DFT results

Formula; Symmetry; System; Functional; Result
Mg₄Zn₂Te₃S₃; P1; -; DFT (r2SCAN); average electron effective mass 0.22 m₀
HfSSe; P3m1; biaxial ε∥ = -2%, (0001) plane; HSE12s; calculated bandgap 0.65 eV
La2Cu4GaAl3; P-4m2; -; DFT (r2SCAN); "second-order elastic constant C11 155 GPa; second-order elastic constant C12 39.8 GPa; second-order elastic constant C13 76.6 GPa; second-order elastic constant C33 109 GPa; second-order elastic constant C66 29.7 GPa"
Ca₂CuO₂Cl₂; I4/mmm; -; DFT (r2SCAN); hole effective mass in the ab plane 0.38 m₀